When aluminum on the boron site (Al_B) in h-boron nitride (P63/mmc, hexagonal) is calculated with HSE06, the metastable charge-state transition level (0/-) referenced to the VBM is 5.20 eV and the metastable charge-state transition level (0/-) under the CBM is 0.35 eV. When AtCs2O6Rb3 (C2/m, monoclinic) is calculated with r2SCAN, the density-of-states mass of conduction electrons is 0.74 m₀, the conduction-band effective DOS at 300 K is 1.6e+19 cm^-3, the spacing of the two lowest CBs is 2.92 eV, the hole mass is 8.7 m₀, the hole DOS effective mass is 17 m₀ and the VB effective density of states at 300 K is 1.7e+21 cm^-3.